BaVO₃ (barium vanadium oxide) (space group R3̄m, No. 166), double counting: fixed, bands: r2scan, kelvin: 600 / r2SCAN+DMFT at 600 K with a fixed double counting, paramagnetic / DMFT gap in the paramagnetic phase 0.0 eV / largest long-lived local moment of the paramagnet along a single axis from dynamical mean-field theory 0.62 μB / largest equal-time local moment ⟨m_z²⟩^(1/2) from dynamical mean-field theory (DMFT) 1.65 μB
delta-Ni₂Al₃ / r2SCAN+DMFT at 600 K with a fixed double counting, paramagnetic / DMFT gap in the paramagnetic phase 0.0 eV / m*/m_band (DMFT) 1.09 / electronic specific heat coefficient γ per formula unit from dynamical mean-field theory 3.1 mJ/(mol K²) / largest equal-time local moment ⟨m_z²⟩^(1/2) from dynamical mean-field theory (DMFT) 0.91 μB / largest long-lived local moment of the paramagnet along a single axis from dynamical mean-field theory 0.03 μB
TiTa7Fe4Ir6Sn8 (space group P-4m2), double counting: fixed, bands: r2scan, kelvin: 600 / r2SCAN+DMFT at 600 K with a fixed double counting, paramagnetic / DMFT gap in the paramagnetic phase 0.0 eV / largest long-lived local moment of the paramagnet along a single axis from dynamical mean-field theory 0.66 μB / largest equal-time local moment ⟨m_z²⟩^(1/2) from dynamical mean-field theory (DMFT) 1.78 μB
Fe2Rh3Si (space group P-3m1), double counting: fixed, bands: r2scan, kelvin: 600 / r2SCAN+DMFT at 600 K with a fixed double counting, paramagnetic / DMFT gap in the paramagnetic phase 0.0 eV / largest long-lived local moment of the paramagnet along a single axis from dynamical mean-field theory 2.81 μB / largest equal-time local moment ⟨m_z²⟩^(1/2) from dynamical mean-field theory (DMFT) 2.97 μB
Cs₂AgNbTe₄ (cesium silver niobium telluride) (space group Fddd, No. 70) / PBEsol+DMFT at 600 K with a fixed double counting, paramagnetic / DMFT gap in the paramagnetic phase 1.3 eV / DMFT local moment μ_loc (instantaneous) 1.715 μB / long-time local moment from DMFT 0.00 μB
MoCrRh6 (space group P-6m2), double counting: fixed, bands: r2scan, kelvin: 600 / r2SCAN+DMFT at 600 K with a fixed double counting, paramagnetic / DMFT gap in the paramagnetic phase 0.0 eV / long-time local moment from DMFT 1.24 μB / DMFT local moment μ_loc (instantaneous) 2.49 μB
Ti₂MnIr intermetallic (space group Fm3̄m, No. 225), double counting: fixed, bands: r2scan, kelvin: 600 / r2SCAN+DMFT at 600 K with a fixed double counting, paramagnetic / DMFT gap in the paramagnetic phase 0.0 eV / m*/m_band (DMFT) 1.11
CeRuGe₅ (cerium ruthenium germanide) (space group C2/m, No. 12), double counting: fixed, bands: r2scan, kelvin: 600 / r2SCAN+DMFT at 600 K with a fixed double counting and no 4f levels on trivalent Ce, paramagnetic / DMFT gap in the paramagnetic phase 0.0 eV / m*/m_band (DMFT) 1.06 / electronic specific heat coefficient γ per formula unit from dynamical mean-field theory 7.9 mJ/(mol K²) / long-time local moment from DMFT 0.10 μB / DMFT local moment μ_loc (instantaneous) 1.435 μB